First-principles data

## monoclinic S₃Se₅Sn₂TaTi (Pm)
rev-vdW-DF2 results
cell volume: 285.0 Å³
number of atoms in the cell: 12
volume per atom: 23.75 Å³

## tetragonal cobalt beryllium germanide (Co₂BeGe₂) (P-4c2)
DFT (r2SCAN) results
cell volume: 240.2 Å³
number of formula units Z: 4

## tetragonal intermetallic Eu₂Ni₂Tl (P4/mbm)
PBE+U results
cell volume: 232.4 Å³
number of atoms in the cell: 10

## monoclinic indium gallium aluminum antimonide (InGa₂AlSb₄) (Pm)
DFT (LDA) results
cell volume: 234.5 Å³
number of formula units Z: 1

## tetragonal Ca₂Cl₂FH (P-4m2)
TPSS results
cell volume (Z = 1): 101.6 Å³
volume per atom: 16.94 Å³

## triclinic ordered Mg₂Hf₀.₅Ti₀.₅O₄ (P-1)
MACE-MPA-0 (machine-learned potential) results
cell volume (14 atoms): 176.6 Å³

## tetragonal hafnium platinum silicide (HfPt₇Si₂) (I4/mmm)
DFT (r2SCAN) results
cell volume: 313.6 Å³
number of formula units Z: 2
volume per atom: 15.68 Å³

## cubic sodium barium rhodium hydride (NaBaRhH₆) (F-43m)
DFT (r2SCAN) results
cell volume (36 atoms): 470.2 Å³